Simulation summary

CdGe2P4Sn [Cm] by PET-OMat-S (machine-learned potential) -> conventional cell volume (16 atoms) 374.4 Å³
BaCa3H4Mg4P4 [I4mm] by DFT-PBEsol -> conventional cell volume (32 atoms) 575.9 Å³
thortveitite-type Ge2O7Sc2 [C2/m] by MACE-MPA-0+D3(BJ) (machine-learned potential) -> conventional cell volume 278.1 Å³, number of formula units Z 2, volume per atom 12.64 Å³
CdZn3O4 [Cm] by DFT-PBEsol -> conventional cell volume (16 atoms) 204.6 Å³
Hf3O8Ti [I-42m] by rVV10+U -> conventional cell volume 271.3 Å³, number of formula units Z 2
As3BN4 [P-43m] by DFT-r2SCAN -> conventional cell volume (8 atoms) 94.73 Å³
Ca4GdO(BO3)3 [Cm] by RPBE -> conventional cell volume (36 atoms) 479.2 Å³
BiAsTe3 [C2/m] by r2SCAN+D3(BJ) -> conventional cell volume (Z = 4) 640.2 Å³
TiW3 [Immm] by DFT-r2SCAN -> conventional cell volume 126.7 Å³, number of atoms in the cell 8
Br9Ge2HgRb3 [P-3m1] by r2SCAN+rVV10 -> conventional cell volume 492.3 Å³, number of atoms in the cell 15
Sn7Si [I-42m] by DFT-r2SCAN -> conventional cell volume 419.8 Å³, number of formula units Z 2
Ga2PSb [P3m1] by DFT-PBE -> conventional cell volume 101.2 Å³, number of formula units Z 1
F6KLaPb [P3] by r2SCANh -> conventional cell volume (9 atoms) 139.2 Å³
CaHf2O6Pb [Pmm2] by LDA+U -> conventional cell volume (Z = 1) 134.3 Å³
Al3As3InSb [Cm] by PET-MAD-S 1.6+D3(BJ) (machine-learned potential) -> conventional cell volume 408.1 Å³, number of formula units Z 2
O6PbSnTi [Pca21] by r2SCAN+rVV10 -> conventional cell volume 421.6 Å³, number of formula units Z 4
N5TaTi2VZr [Imm2] by DFT-PBE -> conventional cell volume (Z = 2) 205.6 Å³, volume per atom 10.28 Å³
bcc Al by DFT-r2SCAN -> conventional cell volume 32.25 Å³, number of atoms in the cell 2, volume per atom 16.13 Å³
CHfNTa [R3m] by PET-OMat-S (machine-learned potential) -> conventional cell volume (hexagonal axes) 138.4 Å³, number of atoms in the cell 12, volume per atom 11.53 Å³
AuIn [Pm-3m] by DFT-r2SCAN -> conventional cell volume (2 atoms) 41.31 Å³, volume per atom 20.66 Å³
Au2MoS4 [Pm] by r2SCAN+rVV10 -> conventional cell volume 297.4 Å³, number of formula units Z 2
Sc2Se3 [Fddd] by DFT-r2SCAN -> conventional cell volume 1939 Å³, number of formula units Z 16
BaLa2S4 [Cc] by DFT-r2SCAN -> conventional cell volume (Z = 4) 720.4 Å³
KScTi2O6 [Imm2] by DFT-PBEsol -> conventional cell volume (Z = 2) 219.6 Å³, volume per atom 10.98 Å³
AcBi2Li3 [P-3m1] by MS0 -> conventional cell volume 150.9 Å³, number of atoms in the cell 6, volume per atom 25.15 Å³
C42H24N16S2 [P-1] by r2SCAN+rVV10 -> conventional cell volume 921.6 Å³, number of atoms in the cell 84
Ba2FMnO3 [P4/nmm] by PBE+U -> conventional cell volume 227.1 Å³, number of formula units Z 2
fluorite O2U by BEEF-vdW -> conventional cell volume (12 atoms) 162.5 Å³
Co4TiW [F-43m] by DFT-PBE -> conventional cell volume 289.9 Å³, number of formula units Z 4
Be3Ni4Si3 [P3m1] by DFT-r2SCAN -> conventional cell volume (Z = 1) 108.6 Å³
Pd3Pb2Te [Cmcm] by DFT-r2SCAN -> conventional cell volume (Z = 4) 526.6 Å³, volume per atom 21.94 Å³
CuInSe2 [P3m1] by DFT-PBEsol -> conventional cell volume (Z = 1) 96.37 Å³